Compound	Symmetry	System	Theory	Remark	Result
Cs5NaBi2	P63/mmc	-	r2SCAN+rVV10	has imaginary modes	lowest phonon frequency ω_min (imaginary shown as negative) -11 cm-1
LaPdIn4	Cmcm	-	r²SCAN	-	bulk modulus K 71 GPa
Ru2TiSn	P4/mmm	-	HSE	-	calculated band-gap energy (incl. SOC) 0.00 eV
PdIr₂Sc₃	#123	-	r²SCAN	-	shortest Sc–Ir distance 2.77 Å; shortest Sc–Pd distance 2.86 Å
Sc₅YN₆	#12	Y antisite on the Sc site, site 4g at 0 0.33 0, in the growth that favours it most	r2SCAN with HSE06 band edges	-	formation energy for EF in the middle of the band gap 0.31 eV
AgBa₂TeO₆	#225	-	r²SCAN	-	net magnetization 0.03 Bohr magnetons per atom
Ir₅Ti₄Sc	#123	-	r²SCAN	-	calculated band gap Eg 0.00 eV
ordered Cs₀.₈Rb₀.₂Br	#71	-	r2SCAN+rVV10	-	average partial charge on cesium by Bader partitioning 0.83 e; average partial charge on rubidium by Bader partitioning 0.85 e; average partial charge on bromine by Bader partitioning -0.84 e
BaGeS₂O₈	#166	-	r2SCAN0	-	calculated lowest direct band-gap energy E_dir 6.455 eV
AlGaMgSe₄	#82	-	r2SCAN+rVV10 and r2SCAN	-	single-crystal elastic constant C11 58.8 GPa; single-crystal elastic constant C12 26.0 GPa; single-crystal elastic constant C13 35.1 GPa; single-crystal elastic constant C33 56.5 GPa; single-crystal elastic constant C44 33.6 GPa; single-crystal elastic constant C66 27.0 GPa
NpUCl₆	#148	-	r2SCAN+U	-	calculated band gap Eg 1.49 eV
UK₂I₂Cl₄	#12	-	r2SCAN+U	-	VB effective density of states at 300 K 6e+19 per cm³; VB1–VB2 splitting in the spin channel of the VBM 0.08 eV; energy offset to the valence-band maximum of the other spin channel 0.51 eV